Simulation summary

Ta8Pd (I4/mmm) was studied in r2SCAN, where its NN Ta–Ta separation equals 2.83 angstrom and its closest Ta–Pd contact distance equals 2.85 angstrom. Within r2SCAN+U, Na2Mn(SeO4)2·2H2O (P21/c) is found to have a closest H–O contact distance of 0.98 angstrom, a closest Se–O contact distance of 1.63 angstrom, a closest Mn–O contact distance of 2.15 angstrom and a closest Na–O contact distance of 2.36 angstrom. K2BrF8 (C2/m) was studied in r2SCAN, where its closest Br–F contact distance equals 1.86 angstrom, its NN F–F separation equals 1.98 angstrom and its closest K–F contact distance equals 2.60 angstrom. Within r2SCAN, GaZnON (P1) is found to have a closest Ga–N contact distance of 1.86 angstrom, a closest Ga–O contact distance of 1.88 angstrom, a closest Zn–N contact distance of 1.92 angstrom and a closest Zn–O contact distance of 1.92 angstrom. Within r2SCAN+U, CrScNd2O6 (P2_1/c) is found to have a closest Cr–O contact distance of 1.99 angstrom, a closest Sc–O contact distance of 2.08 angstrom and a closest Nd–O contact distance of 2.36 angstrom. Within r2SCAN, In2NbTi3N2 (P3m1) is found to have a closest Ti–N contact distance of 2.06 angstrom, a closest Nb–N contact distance of 2.20 angstrom and a closest Ti–In contact distance of 2.98 angstrom. Within r2SCAN, SnPdSr4 (C2/c) is found to have a closest Sr–Pd contact distance of 3.13 angstrom and a closest Sr–Sn contact distance of 3.42 angstrom. Au2PtPd (P4/mmm) was studied in r2SCAN, where its NN Au–Au separation equals 2.84 angstrom and its closest Pd–Pt contact distance equals 2.84 angstrom. Within r2SCAN+U, Mo2O8S (P2_1) is found to have a closest S–O contact distance of 1.46 angstrom and a closest Mo–O contact distance of 1.74 angstrom. Within r2SCAN+rVV10, C11H6Cl2FN (P-1) is found to have a closest C–H contact distance of 1.08 angstrom, a closest C–N contact distance of 1.31 angstrom, a closest C–F contact distance of 1.35 angstrom, a NN C–C separation of 1.38 angstrom and a closest C–Cl contact distance of 1.73 angstrom. AlCuPd4 (Cmmm) was studied in r2SCAN, where its closest Pd–Cu contact distance equals 2.56 angstrom and its closest Pd–Al contact distance equals 2.57 angstrom. K2NiF4-type PbBa2O4 was studied in r2SCAN, where its closest Pb–O contact distance equals 2.16 angstrom and its closest Ba–O contact distance equals 2.56 angstrom. PaNiLiO4 (Imma) was studied in r2SCAN+U, where its closest Li–O contact distance equals 1.90 angstrom, its closest Pa–O contact distance equals 2.09 angstrom and its closest Ni–O contact distance equals 2.11 angstrom. C10H11NO2S (P-1) was studied in r2SCAN+rVV10, where its closest C–H contact distance equals 1.08 angstrom, its closest C–O contact distance equals 1.21 angstrom, its closest C–N contact distance equals 1.34 angstrom, its NN C–C separation equals 1.39 angstrom and its closest C–S contact distance equals 1.77 angstrom. CrAuSrTe3 (P2_1/m) was studied in r2SCAN+rVV10, where its closest Cr–Te contact distance equals 2.75 angstrom, its closest Au–Te contact distance equals 2.77 angstrom and its closest Sr–Au contact distance equals 3.35 angstrom. La2AgScSe5 (Cmc21) was studied in r2SCAN+rVV10, where its closest Ag–Se contact distance equals 2.52 angstrom, its closest Sc–Se contact distance equals 2.61 angstrom and its closest La–Se contact distance equals 3.01 angstrom. RuZr3 (P4/mmm) was studied in r2SCAN, where its closest Zr–Ru contact distance equals 2.82 angstrom and its NN Zr–Zr separation equals 3.15 angstrom. InSrBa2 (P4/mmm) was studied in r2SCAN, where its closest Ba–In contact distance equals 3.64 angstrom and its NN Sr–Sr separation equals 4.34 angstrom. Within r2SCAN, AlNi6Mn (P4/mmm) is found to have a NN Ni–Ni separation of 2.49 angstrom, a closest Mn–Ni contact distance of 2.50 angstrom and a closest Ni–Al contact distance of 2.50 angstrom. Pu2LiRb3S6 (C2/m) was studied in r2SCAN+rVV10, where its closest Pu–S contact distance equals 2.70 angstrom, its closest Li–S contact distance equals 2.79 angstrom and its closest Rb–S contact distance equals 3.26 angstrom. Within r2SCAN+rVV10, GdRbSiSe4 (P2_1) is found to have a closest Si–Se contact distance of 2.24 angstrom, a closest Gd–Se contact distance of 2.92 angstrom and a closest Rb–Se contact distance of 3.40 angstrom. AgCu7 (P4/mmm) was studied in r2SCAN, where its NN Cu–Cu separation equals 2.50 angstrom and its closest Cu–Ag contact distance equals 2.61 angstrom. PtY3O (Cmcm) was studied in r2SCAN, where its closest Y–O contact distance equals 2.46 angstrom and its closest Y–Pt contact distance equals 2.88 angstrom. Within r2SCAN, Ca2Sr13 (P-1) is found to have a closest Sr–Ca contact distance of 4.17 angstrom and a NN Sr–Sr separation of 4.18 angstrom. Zr6Sb2As (Amm2) was studied in r2SCAN, where its closest Zr–As contact distance equals 2.69 angstrom and its closest Zr–Sb contact distance equals 2.92 angstrom. GaCdRbF6 (Imma) was studied in r2SCAN, where its closest Ga–F contact distance equals 1.87 angstrom, its closest Cd–F contact distance equals 2.15 angstrom and its closest Rb–F contact distance equals 2.97 angstrom. Within r2SCAN+rVV10, ordered LaAs0.75P0.25 (Cmmm) is found to have a closest La–P contact distance of 3.05 angstrom and a closest La–As contact distance of 3.07 angstrom. Within r2SCAN+rVV10, BiBa4P2 (I-42d) is found to have a closest Ba–P contact distance of 3.22 angstrom and a closest Ba–Bi contact distance of 3.44 angstrom. Within r2SCAN+U, Ni2CuRb3F9 (C2/m) is found to have a closest Cu–F contact distance of 1.95 angstrom, a closest Ni–F contact distance of 1.97 angstrom and a closest Rb–F contact distance of 2.79 angstrom. Within r2SCAN, Zr2FeLaN4 (Cmcm) is found to have a closest Fe–N contact distance of 1.94 angstrom, a closest Zr–N contact distance of 2.14 angstrom and a closest La–N contact distance of 2.50 angstrom. Within r2SCAN, Cd7Sc (Cmcm) is found to have a NN Cd–Cd separation of 2.92 angstrom and a closest Sc–Cd contact distance of 3.12 angstrom. Within r2SCAN, NiHf3 (Pm-3n) is found to have a NN Hf–Hf separation of 2.66 angstrom and a closest Hf–Ni contact distance of 2.97 angstrom.